First-principles data

At the HSE06 level, K3ScSi2O7 in P63/mmc, #194 shows a theoretical smallest direct band-gap energy Eg,dir of 5.25 eV and a theoretical band gap in the presence of spin-orbit coupling of 5.25 eV.